{"compound": "CaCoNbO5", "space_group": "C2/c", "method": "PBE+U", "volume of the unit cell (Z = 4) [Å³]": 428.8}
{"compound": "Sn2CSi5", "space_group": "Cmm2", "method": "PET-OMAD-S (machine-learned potential)", "volume of the unit cell (Z = 2) [Å³]": 323.1}